First-principles data

tetragonal Ir1 La2 O2 P2 Zr1 [#115] | DFT-r2SCAN | permittivity at 633 nm (ε1): 6.1 | permittivity at 633 nm (ε2): 4.8
tetragonal Ca1 Ru2 Sc3 [#123] | DFT-r2SCAN | permittivity at 633 nm (ε1): -1.4 | permittivity at 633 nm (ε2): 15
rhombohedral Cs1 O8 Ru2 [#166] | DFT-r2SCAN | permittivity at 633 nm (ε1): 5.1 | permittivity at 633 nm (ε2): 0.01
BaSrPd [P3m1] | r2SCAN+rVV10 | permittivity at 633 nm (ε1): -1.8 | permittivity at 633 nm (ε2): 8.7
tetragonal Ba1 In1 Ni5 P2 [#123] | DFT-r2SCAN | permittivity at 633 nm (ε1): -3.1 | permittivity at 633 nm (ε2): 13
orthorhombic Mg1 Pd2 Si2 [#69] | DFT-r2SCAN | permittivity at 633 nm (ε1): -8.0 | permittivity at 633 nm (ε2): 25
orthorhombic Sb1 Ta5 [#65] | DFT-r2SCAN | permittivity at 633 nm (ε1): -1.4 | permittivity at 633 nm (ε2): 26
La3Mg3PtAu2 [P-62m] | DFT-r2SCAN | permittivity at 633 nm (ε1): -8.5 | permittivity at 633 nm (ε2): 15
tetragonal Br1 Cu2 Te1 [#99] | r2SCAN+rVV10 | permittivity at 633 nm (ε1): 1.9 | permittivity at 633 nm (ε2): 2.7
tetragonal Ge1 Ir2 Si1 Y1 [#129] | DFT-r2SCAN | permittivity at 633 nm (ε1): -3.4 | permittivity at 633 nm (ε2): 17
orthorhombic Pd3 Pt1 Si2 [#26] | DFT-r2SCAN | permittivity at 633 nm (ε1): 5.6 | permittivity at 633 nm (ε2): 25
monoclinic Te6 Y5 [#12] | r2SCAN+rVV10 | permittivity at 633 nm (ε1): 3.8 | permittivity at 633 nm (ε2): 1.3
hexagonal Ba5 Bi1 Ga5 [#187] | DFT-r2SCAN | permittivity at 633 nm (ε1): 0.59 | permittivity at 633 nm (ε2): 18
hexagonal C1 Ga1 Mo1 V1 [#186] | DFT-r2SCAN | permittivity at 633 nm (ε1): 10 | permittivity at 633 nm (ε2): 14
tetragonal Ga12 Sc1 Y3 [#123] | DFT-r2SCAN | permittivity at 633 nm (ε1): -13 | permittivity at 633 nm (ε2): 35
cubic Hf1 Ir1 Pt1 Sc1 [#216] | DFT-r2SCAN | permittivity at 633 nm (ε1): -8.2 | permittivity at 633 nm (ε2): 6.4